First-principles data

We ran LDA on BaCdGe (barium cadmium germanide) [P63/mmc] and found that its unit cell volume (Z = 2) is 170.6 Å³.

We ran vdW-DF-C09 on Al1 As2 Li1 O7 [C2] and found that its cell volume (22 atoms) is 242.2 Å³.

When NdFe12B6 (neodymium iron boride) [R-3m] is calculated with r²SCAN, the volume of the unit cell (hexagonal axes, 57 atoms) is 604.2 Å³.

We ran B3LYP on Cs1 O6 Sc1 Se2 [Pnma] (remark: it relaxed far from the starting structure) and found that its unit cell volume is 748.0 Å³ and its number of atoms in the cell is 40.

When As3 Ga3 In2 P2 [Imm2] is calculated with optB88-vdW, the unit cell volume is 504.8 Å³ and the number of formula units Z is 2.

When Cu4 La3 O2 Sb4 [I4/mmm] is calculated with r²SCAN, the unit cell volume (Z = 2) is 543.4 Å³ and the volume per atom is 20.90 Å³.

When intermetallic Mn5Co2 [R-3m] is calculated with r²SCAN, the volume of the conventional unit cell (hexagonal axes) is 267.5 Å³, the number of atoms in the cell is 21 and the volume per atom is 12.74 Å³.

When Y4In2O [P21/m] is calculated with r²SCAN+rVV10, the conventional cell volume is 365.7 Å³ and the number of formula units Z is 2.

We ran r²SCANh on Zn15Ti16SnO48 (zinc titanium tin oxide) [R3] and found that its unit-cell volume (hexagonal axes) is 2491 Å³, its number of atoms in the cell is 240 and its volume per atom is 10.38 Å³.

When Na9TlCl10 (sodium thallium chloride) [Cmmm] is calculated with r²SCAN+rVV10, the cell volume is 927.6 Å³ and the number of formula units Z is 2.

When Rh3In [Pmmn] is calculated with PET-OMAD-S (machine-learned potential), the volume of the conventional unit cell (8 atoms) is 118.9 Å³ and the volume per atom is 14.86 Å³.

When C2 N3 Ti2 W3 [P-6m2] is calculated with HSE06, the unit cell volume is 100.5 Å³ and the number of atoms in the cell is 10.

We ran r²SCAN on SrY2F8 (strontium yttrium fluoride) [C2/m] and found that its unit cell volume (Z = 2) is 290.1 Å³.

When AgCd2AlSe4 (silver cadmium aluminum selenide) [I-42m] is calculated with r²SCAN+rVV10, the conventional cell volume is 420.6 Å³, the number of formula units Z is 2 and the volume per atom is 26.29 Å³.

We ran optB88-vdW on Pt3 S1 Se5 [P3m1] and found that its conventional cell volume is 192.1 Å³, its number of formula units Z is 1 and its volume per atom is 21.34 Å³.

When CdI2-type PdTe2 is calculated with vdW-DF-cx, the unit cell volume is 72.45 Å³ and the number of atoms in the cell is 3.

When zircon-type LuAsO4 is calculated with PBEsol, the unit cell volume is 304.0 Å³ and the number of formula units Z is 4.

When ZrTa2B6 (zirconium tantalum boride) [P6/mmm] is calculated with r²SCAN, the volume of the unit cell (Z = 1) is 85.05 Å³.

We ran rev-vdW-DF2 on diamond-cubic Ge and found that its unit cell volume (8 atoms) is 191.5 Å³.

We ran r²SCAN on Al1 As2 O6 [P63] and found that its unit cell volume is 448.2 Å³, its number of formula units Z is 4 and its volume per atom is 12.45 Å³.

We ran GAM on As1 B4 N1 P2 [Pm] and found that its conventional cell volume (8 atoms) is 84.61 Å³.

When AgCu3 [P4/nmm] is calculated with PBEsol, the unit cell volume (Z = 2) is 101.7 Å³.

When NiNb2N4 (nickel niobium nitride) [P-1] is calculated with r²SCAN, the unit cell volume (Z = 2) is 164.8 Å³.

We ran PBEsol+D3(BJ) on SrAgTeCl [P4/nmm] and found that its unit cell volume is 192.5 Å³, its number of formula units Z is 2 and its volume per atom is 24.07 Å³.

We ran PET-OMat-S+D3(BJ) (machine-learned potential) on Al2 As3 In2 P1 [P-4m2] and found that its unit cell volume is 198.3 Å³ and its number of atoms in the cell is 8.

When Rh3Ir [Pm-3m] is calculated with HSE06, the unit cell volume (4 atoms) is 54.39 Å³.

When Sn2SiF8 [C2] is calculated with r²SCAN+rVV10, the unit cell volume (Z = 2) is 299.6 Å³.

When K2LiAs (potassium lithium arsenide) [Cmcm] is calculated with PBEsol, the unit cell volume is 476.3 Å³ and the number of atoms in the cell is 16.

When Ba2FeO3 (barium iron oxide) [Immm] is calculated with HSE06 (remark: doubtful), the unit-cell volume (12 atoms) is 209.7 Å³.

We ran r²SCAN on intermetallic YMgCo4 [F-43m] and found that its unit cell volume is 345.8 Å³, its number of atoms in the cell is 24 and its volume per atom is 14.41 Å³.

When Zr3TiS8 (zirconium titanium sulfide) [Amm2] is calculated with PBE, the cell volume (24 atoms) is 483.7 Å³.

When HfVBr6 (hafnium vanadium bromide) [P-31m] is calculated with rVV10, the unit-cell volume (8 atoms) is 237.8 Å³ and the volume per atom is 29.72 Å³.